Simulation summary

r2SCAN+rVV10 shifted to the HSE06 gap run on K3Y2CrSe6 (potassium yttrium chromium selenide) (C2/m) finished: refractive index n for 589 nm light polarised normal to (001) = 2.48, refractive index at 589 nm for light polarized along b = 2.83, refractive index along the a axis at 589 nm = 2.83
PBEsol+DMFT run on Cd2LaRh (Cmcm), +3% uniaxial strain along [010], other dimensions held finished: max. long-lived d moment (PM state) = 0.033 μ_B, max. instantaneous d moment = 1.091 μ_B, QP mass enhancement = 1.037
r2SCAN run on palmierite-type barium orthovanadate finished: theoretical density = 5.16 g/cc, energy above the convex hull of competing phases = -141 meV atom⁻¹, energy of cohesion = 6.08 eV per atom; vs experimental value: density = 5.14 g/cm³
r2SCAN run on CaLa2PtAl3Ge2 (Amm2) finished: L* = 78, CIELAB a* = 0.00, CIELAB b* = 0.00, CIELAB chroma C* = 0.00
rVV10 run on ordered In0.75Ga0.25Se0.75S0.25 (R3m), +3% shear strain between [1-100] and [0001] (remark: doubtful: the gap is so narrow that the bands may be crossed or inverted) finished: calculated energy band gap = 0.03 eV
r2SCAN+rVV10 run on ordered CsSr0.5Ca0.5As (P-4m2) finished: formation energy = -1.04 eV per atom
DD-r2SCANH run on C24H12B2N4S4 (P-1), at 2 GPa (remark: doubtful: the k-mesh, or the interpolation on it, may be too coarse) finished: calculated energy band gap = 1.26 eV
PBEsol run on NaZnSb (sodium zinc antimonide) (P6_3mc) finished: cell length a = 4.566 Å, cell parameter along the c axis = 7.369 Å, theoretical density = 5.245 g/cc, average nearest-neighbor distance = 2.814 Å
r2SCAN+U run on ErMn2O5 (Pbam) finished: average on-site force constant of Er = 209 N/m, average on-site force constant of Mn = 418 N/m, average on-site force constant of O = 228 N/m
r2SCAN run on La-Cu-Zn-Ga compound La2CuZn3Ga4 (P-4m2) finished: average QTAIM charge of La = 1.48 e, average QTAIM charge of Cu = -0.43 e, average QTAIM charge of Zn = -0.32 e, average QTAIM charge of Ga = -0.39 e
r2SCAN+rVV10 run on YAgTe2 (yttrium silver telluride) (P3m1) finished: G = 12.7 GPa, Young's modulus (Y) = 35.1 GPa, negative ratio of transverse to axial strain = 0.38, theoretical density = 5.99 g/cc, modulus of hydrostatic compression = 49.3 GPa, elastic anisotropy index Aᵁ = 1.0; vs experimental value: density = 6.6 g/cm³ (trigonal, CuScS2 type, X-ray)
r2SCAN run on LiMgScF6 (lithium magnesium scandium fluoride) (P4_2nm) finished: formation energy = -3.87 eV per atom
r2SCAN run on Y3Ga3Al2O12 (Ia-3d) finished: magnetic moment = 0.00 Bohr magnetons per atom
r2SCAN+rVV10 with HSE06 band edges run on Fe(110) bonded to C(001) (diamond structure) finished: electron injection barrier = 4.08 eV
HSE06 run on Ho3CuGeS7 (P6_3) finished: highest principal lattice thermal conductivity at 300 K from the Peierls–Boltzmann equation with the HSE06 hybrid functional = 2.01 W/m-K
r2SCAN run on Ga2BN3 (Imm2) finished: wavenumber of the lowest-lying optical phonon at the Brillouin zone centre (negative if imaginary) = 191.4 cm^-1